Simulation summary

Within r2SCAN+rVV10, hexagonal LaBr₃ is found to have a conduction-band effective mass of 35.00 m_e.

Within r2SCAN, monoclinic PdTeO₄ (space group C2/c) is found to have a conduction-band effective mass of 1.60 m_e.

monoclinic TiZr₂Mg₃N₆ (space group C2/m) was studied in PBEsol (remark: doubtful), where its conduction-band effective mass equals 0.37 m_e.

orthorhombic Cu₂SrSe₂ (space group Fddd) was studied in r2SCAN, where its conduction-band effective mass equals 0.16 m_e.

Within r2SCAN+rVV10, triclinic C₁₆H₁₂N₂O₂ (space group P-1) is found to have a conduction-band effective mass of 2.50 m_e.

Within TM, tetragonal Sr₂SiO₄ (space group I4/mmm) is found to have a conduction-band effective mass of 0.54 m_e.

Within r2SCAN+D3(BJ), orthorhombic AlOBr (space group Pmmn) is found to have a conduction-band effective mass of 0.33 m_e.

BeS (space group P63mc) was studied in r2SCAN, where its conduction-band effective mass equals 0.51 m_e.

Within vdW-DF-cx, tetragonal CaRbCl₃ (space group P4/mbm) is found to have a conduction-band effective mass of 0.43 m_e.

Within LDA, monoclinic HfSnO₃ (space group P2₁/m) (remark: doubtful) is found to have a conduction-band effective mass of 1.12 m_e.

Within TASK, rhombohedral Ag₃Rb₂CsAs₂ (space group R-3m) (-1.5% biaxial strain in the (0001) plane) is found to have a conduction-band effective mass of 0.35 m_e.

monoclinic PaTl₂KS₄ (space group P2/m) was studied in r2SCAN+rVV10, where its conduction-band effective mass equals 2.90 m_e.

Cs2KAu3Bi2 (space group R-3m) was studied in r2SCAN+rVV10, where its conduction-band effective mass equals 0.45 m_e.

monoclinic KH₂PO₃Se (space group Cm) was studied in mBJ, where its conduction-band effective mass equals 0.87 m_e.

triclinic Pa₂CsCl₈ (space group P-1) was studied in r2SCAN+rVV10, where its conduction-band effective mass equals 13.00 m_e.

Within r2SCAN, trigonal InHgKBr₆ (space group P312) is found to have a conduction-band effective mass of 0.47 m_e.

Within r2SCAN, trigonal Al₃As₂Sb (space group P31m) is found to have a conduction-band effective mass of 0.15 m_e.

Within LDA, monoclinic C₂H₉N₄Te₄P (space group Cc) is found to have a conduction-band effective mass of 0.99 m_e.

triclinic C₁₈H₁₂ClN₅ (space group P-1) was studied in r2SCAN+rVV10, where its conduction-band effective mass equals 4.00 m_e.

monoclinic Bi₂In₂Cs₂O (space group C2/m) was studied in r2SCAN+rVV10, where its conduction-band effective mass equals 0.27 m_e.

AlNbO4 (space group F-43m) was studied in PBEsol, where its conduction-band effective mass equals 2.30 m_e.

Within AK13, Ge2Sn4Se5Te (space group P3m1) is found to have a conduction-band effective mass of 0.27 m_e.

Within r2SCAN+rVV10, monoclinic C₁₂H₈CdN₈ (space group C2/c) is found to have a conduction-band effective mass of 15.00 m_e.

Within r2SCAN+rVV10, triclinic UK₂As₂Se₆ (space group P-1) is found to have a conduction-band effective mass of 21.00 m_e.

Within r2SCAN+rVV10, CsAuPuTe3 (space group P21/m) is found to have a conduction-band effective mass of 5.20 m_e.

Within HSE06, rhombohedral Sr₂NaKCl₆ (space group R3) (+2.25% uniaxial strain along [11-20], other dimensions held) is found to have a conduction-band effective mass of 0.44 m_e.

orthorhombic CuCs₂Sb (space group Cmcm) was studied in r2SCAN+rVV10, where its conduction-band effective mass equals 0.52 m_e.

Within r2SCAN, trigonal Th₂CeO₆ (space group P-3m1) is found to have a conduction-band effective mass of 11.00 m_e.

Within r2SCAN+U, clinopyroxene LiGe₂VO₆ is found to have a conduction-band effective mass of 26.00 m_e.

monoclinic CaLi₂GeBr₆ (space group C2/c) was studied in r2SCAN+rVV10, where its conduction-band effective mass equals 1.40 m_e.

Within LDA, triclinic C₁₀H₈Br₂F₂N₂Pd (space group P-1) (at 0.5 GPa) is found to have a conduction-band effective mass of 2.04 m_e.

zuktamrurite (FeP₂) was studied in r2SCAN, where its conduction-band effective mass equals 1.20 m_e.